According to SevenNet-l3i5 (machine-learned potential), tetragonal Hf$_2$PdCu$_2$ (I4/mmm) has an elastic constant C44 of 39.25 GPa and a Poisson's ratio (Hill average) of 0.408. At the rVV10 level, triclinic Hg$_4$C$_4$PN$_7$ (P1) shows an energy of formation of 0.39 eV/atom. According to r2SCAN+rVV10 with HSE06 band edges, the hydrogen interstitial (H$_{i}$) in orthorhombic Ba$_2$CaBi$_2$ (Cmc2$_1$) has a transition level above valence band (+1/-1) of 0.42 eV and a transition level below conduction band (+1/-1) of 0.94 eV. At the r²SCAN level, orthorhombic Hf$_6$CuC$_4$ (Cmcm) shows a states at Fermi level with spin-orbit coupling of 0.31 per eV per atom and a cohesive energy with spin-orbit coupling of 7.28 eV/atom. At the r²SCAN level, Pa₃PuN₇ (No. 63) shows an energy above hull of 36 meV/atom, a cohesive energy of 6.78 eV/atom, a density of 11.12 g/cm³ and a formation energy with spin-orbit coupling of -1.766 eV/atom. At the r2SCAN shifted to the HSE06 gap level, monoclinic Cs$_2$Cu$_2$HfS$_4$ (C2/m) shows a refractive index at 589 nm (perpendicular to the ab plane) of 2.44, a refractive index at 589 nm (along b) of 2.79 and a refractive index at 589 nm (along a) of 3.02. At the r²SCAN level, Sc6Ni5Sn (Cmmm) shows a reflectance (450 nm) of 43 %, a reflectance (550 nm) of 38 %, a reflectance (633 nm) of 36 % and a reflectance (650 nm) of 35 %. According to r²SCAN, Sr4Ga2O7 (P21/c) has an electron mass (at 33° from [101]) of 0.39 m_e and an electron mass (across that direction) of 0.43 m_e.